Computed values

| Compound | Space group | Functional | Result |
|---|---|---|---|
| Bi3Te2Se2 | C2/m | r2SCAN+rVV10 | electronic density of states N(E_F) with SO coupling 0.35 per eV per atom |
| UPt2Si2 | C2/m | DFT (r2SCAN) | electronic density of states N(E_F) with SO coupling 0.61 per eV per atom |
| YAm4O9 | Imm2 | DFT (r2SCAN) | electronic density of states N(E_F) with SO coupling 0.62 per eV per atom |
| Ta4AuC2As | P-6m2 | DFT (r2SCAN) | electronic density of states N(E_F) with SO coupling 0.28 per eV per atom |
| Sc3CoSn3 | C2/m | DFT (r2SCAN) | electronic density of states N(E_F) with SO coupling 0.63 per eV per atom |
| ScMg2Au8 | C2/m | DFT (r2SCAN) | electronic density of states N(E_F) with SO coupling 0.29 per eV per atom |
| Mg3InSn4 | P4/mmm | DFT (r2SCAN) | electronic density of states N(E_F) with SO coupling 0.45 per eV per atom |
| Ca2ScHfBi4 | P2/m | r2SCAN+rVV10 | electronic density of states N(E_F) with SO coupling 0.24 per eV per atom |
| Ca2W2N5 | C2/m | DFT (r2SCAN) | electronic density of states N(E_F) with SO coupling 0.15 per eV per atom; E_coh (SOC) 5.74 eV atom⁻¹ |
| Hf3AuN | Cmcm | DFT (r2SCAN) | electronic density of states N(E_F) with SO coupling 0.53 per eV per atom |
| Ca2Au3Zn | Pmm2 | DFT (r2SCAN) | electronic density of states N(E_F) with SO coupling 0.49 per eV per atom |
| Y2MnIr3Ge4 | P-4m2 | DFT (r2SCAN) | electronic density of states N(E_F) with SO coupling 0.52 per eV per atom |
| Th | Fm-3m | DFT (r2SCAN) | electronic density of states N(E_F) with SO coupling 1.11 per eV per atom |
| Pd2InSn | Pmmn | DFT (r2SCAN) | electronic density of states N(E_F) with SO coupling 0.46 per eV per atom |
| AgRh2Te4 | Fd-3m | r2SCAN+rVV10 | electronic density of states N(E_F) with SO coupling 0.33 per eV per atom |
| LaPt2Al2 | I4/mmm | DFT (r2SCAN) | electronic density of states N(E_F) with SO coupling 0.61 per eV per atom; E_coh (SOC) 5.46 eV atom⁻¹ |
| Nb8Pt | I4/mmm | DFT (r2SCAN) | electronic density of states N(E_F) with SO coupling 0.78 per eV per atom; E_coh (SOC) 6.43 eV atom⁻¹ |
| WMo3Te2Se2S4 | P3m1 | r2SCAN+rVV10 | electronic density of states N(E_F) with SO coupling 0.07 per eV per atom |
| Y12Co5Te | Immm | DFT (r2SCAN) | electronic density of states N(E_F) with SO coupling 0.53 per eV per atom |
| Ba4AgAu | P4/mmm | DFT (r2SCAN) | electronic density of states N(E_F) with SO coupling 0.88 per eV per atom |
| Hf12In3Bi | P4/mmm | DFT (r2SCAN) | electronic density of states N(E_F) with SO coupling 0.65 per eV per atom |
| Sr2Ni4BiSb3 | P-4m2 | DFT (r2SCAN) | electronic density of states N(E_F) with SO coupling 0.58 per eV per atom |
| AuInBi | C2/m | r2SCAN+rVV10 | electronic density of states N(E_F) with SO coupling 0.38 per eV per atom |
| Sr4Sn2Bi5 | P2/m | r2SCAN+rVV10 | electronic density of states N(E_F) with SO coupling 0.35 per eV per atom |